Calculated properties

1. Te-S-As glass (37 at.% S and 5 at.% As, balance Te): r2SCAN+rVV10 (remark: a learned potential made the glass; this method failed its lab check; its conductivities tend to be low) κAF at room temperature 0.143 W/m·K, thermal diffusivity D at room temperature 0.117 mm²/s